formula  space group  functional  result
Al₆Rh₅Ru  Cmmm  vdW-DF-C09  cell volume (Z = 2) 319.3 Å³
TiV2Ru  F-43m  r²SCAN+SOC  volume of the unit cell (Z = 4) 221.0 Å³
GeHg₂O₄  Fddd  hybrid DFT (HSE06)  volume of the conventional unit cell (Z = 8) 882.0 Å³
BaSnO3  I4/m  rigid-ion Morse (force field)  unit cell volume 667.0 Å³; number of formula units Z 8; volume per atom 16.68 Å³
B₂BeCo₅Mg₂  P4/mbm  DFT (PBE)  unit cell volume (Z = 2) 202.4 Å³; volume per atom 10.12 Å³
Ga3SbAs2  I-4m2  DFT (r2SCAN)  unit cell volume 296.9 Å³; number of formula units Z 2
AuCuSn₈  C222  PET-MAD-S 1.6 (machine-learned potential)  cell volume V (20 atoms) 496.0 Å³; volume per atom 24.80 Å³
Cu₄ScTiZr₆  I4mm  HSEsol  cell volume V 440.9 Å³; number of formula units Z 2; volume per atom 18.37 Å³